Computed values

bixbyite In2O3, F-vacancy pair (F_i–V_In)
functional: r2SCAN
remark: v_In–F_i(-2) can rearrange into a lower defect; the host may rearrange around v_In–F_i(-2); v_In–F_i can rearrange into a lower defect
metastable ε(2−/−) − Ev: 0.91 eV

Hf3Ti3CoTe2 in P-62m
functional: r2SCAN
G: 66.1 GPa
elastic modulus: 169 GPa
Poisson's ratio (μ): 0.28
calculated density: 9.65 g/cc
bulk modulus B: 127 GPa
universal anisotropy: 0.07

tetragonal AlInP2(112) [zincblende (110)]/rhombohedral MoS2(0001) heterostructure
functional: r2SCAN+rVV10 with HSE06 band edges
valence band lineup (AlInP2 measured from MoS2): -0.07 eV
conduction band lineup (AlInP2 measured from MoS2): 0.71 eV

Cs2Li2UTe4 in C2/m
functional: r2SCAN+rVV10
shortest Li–Te bond length: 2.75 Å
shortest U–Te bond length: 3.07 Å
shortest Cs–Te bond length: 3.84 Å

Hf4NiSn in P4/mcc
functional: SevenNet-0 (machine-learned potential)
compression modulus: 108 GPa

Ti3TaMn8 in P3m1
functional: r2SCAN
average Bader volume of Ti: 11.3 Å3
average Bader volume of Ta: 17.9 Å3
average Bader volume of Mn: 14.8 Å3

Be2Zn4Se2TeS3 in Cm
functional: PBEsol
⟨ε∞⟩: 6.665
orientationally averaged refractive index in the long-wavelength limit: 2.582

Ta2Ru3Ga in Cmmm
functional: r2SCAN
imaginary part of the dielectric constant due to interband transitions at 0.5 eV: 30
imaginary part of the dielectric constant due to interband transitions at 0.75 eV: 20
imaginary part of the dielectric constant due to interband transitions at 1 eV: 17
imaginary part of the dielectric constant due to interband transitions at 1.25 eV: 17
imaginary part of the dielectric constant due to interband transitions at 1.5 eV: 18
imaginary part of the dielectric constant due to interband transitions at 2 eV: 21

Cd5TeS4 in I-4m2, H interstitial (H_i), growth conditions most conducive to defect formation
functional: r2SCAN+rVV10 with HSE06 band edges
defect formation energy at mid-gap: 1.44 eV

MoNiPt6 in C2/m
functional: r2SCAN
G: 96.4 GPa
elastic modulus: 257 GPa
Poisson's ratio (μ): 0.33
calculated density: 18.6 g/cc
bulk modulus B: 260 GPa
universal anisotropy: 0.51

Ga2AlF6 in C2/m
functional: HSE06
remark: doubtful: it includes the strain energy of another functional's geometry
ΔHf: -2.7 eV/atom

MgHf3Pd4 in P4/mmm
functional: r2SCAN
C11: 198 GPa
C12: 100 GPa
C13: 128 GPa
C33: 162 GPa
C44: 45.9 GPa
C66: 22.9 GPa

SrSiP2 in I-42d
functional: r2SCAN
maximum thickness-shear electromechanical coupling coefficient k²: 21.2 %
max. e31,f (clamped film): 1.94 C m⁻²
(e31,f²/ε)_max: 22.5 GPa

Ag7Au2In2Sn in Imm2
functional: r2SCAN
electronic density of states N(EF) with SO coupling: 0.25 per eV per atom

Ta2WS5Se in Cm, P incorporated on the S sublattice (PS) (site 3 of 3), sublattice concentration 1/20
functional: rVV10
D(E) averaged from about 0.4 eV below to about 0.4 eV above EF: 0.580 states/eV per atom

K2MnH9 in P-62m
functional: r2SCAN
B/G: 2.18
compressional wave velocity: 4.32 km s⁻¹
transverse acoustic velocity: 2.30 km s⁻¹
average sound velocity: 2.57 km s⁻¹
Debye temperature (ΘD): 345 K
minimum lattice thermal conductivity: 1.0 W/m·K